Simulation summary

With PBEsol+D3, we obtain for Hg2ZnTe2S [Cm] a unit cell volume of 330.7 Å³ and a number of atoms in the cell of 12. Calculations on YAgMg [P-62m] with GGA-PBEsol yield a unit cell volume (9 atoms) of 203.3 Å³. With MACE-MPA-0 (machine-learned potential), we obtain for TiPt4Al [Cmmm] a unit cell volume (Z = 2) of 183.3 Å³. With PET-OMat-S (machine-learned potential), we obtain for Al3BP4 [P-43m] a unit cell volume of 146.8 Å³ and a number of atoms in the cell of 8. With DFT-LDA, we obtain for AlCu [P4/nmm] a unit cell volume (4 atoms) of 50.92 Å³ and a volume per atom of 12.73 Å³. Calculations on SrHf(AsO4)2 [C2/m] with r2SCAN meta-GGA yield a unit cell volume (24 atoms) of 356.4 Å³ and a volume per atom of 14.85 Å³. With DFT-LDA, we obtain for Ba2PdCu [Amm2] a unit cell volume of 224.1 Å³, a number of atoms in the cell of 8 and a volume per atom of 28.01 Å³. With PET-MAD-S 1.6 (machine-learned potential), we obtain for W4MoN5 [P-6m2] a unit cell volume (10 atoms) of 101.2 Å³. Calculations on PdPtS2 [I4122] with DFT-LDA yield a unit cell volume (16 atoms) of 286.2 Å³ and a volume per atom of 17.89 Å³. Calculations on stannite Cu2CdSnTe4 with PBE+D3(BJ) yield a unit cell volume (Z = 2) of 483.4 Å³. Calculations on α-NaAlO2 with SevenNet-0 (machine-learned potential) yield a unit cell volume (hexagonal axes) of 116.9 Å³ and a number of atoms in the cell of 12. Calculations on NbRu2 [P-6m2] with DFT-LDA yield a unit cell volume of 86.51 Å³ and a number of formula units Z of 2. With r2SCAN meta-GGA, we obtain for SbB7P6As2 [P3m1] a unit cell volume of 219.3 Å³ and a number of atoms in the cell of 16. With PET-OMat-S (machine-learned potential), we obtain for InAl2GaP3Sb [Ima2] a unit cell volume of 778.2 Å³, a number of atoms in the cell of 32 and a volume per atom of 24.32 Å³. With r2SCAN meta-GGA, we obtain for HfIn2Al [I-4m2] a unit cell volume (Z = 2) of 163.2 Å³. Calculations on CrB-type HfAl with r2SCAN meta-GGA yield a unit cell volume (8 atoms) of 150.1 Å³ and a volume per atom of 18.77 Å³.